DFT results

Q: What does r2SCAN+rVV10 give for BeGaAlTe4 (I-4)?
A: The formation energy is -0.5 eV per atom.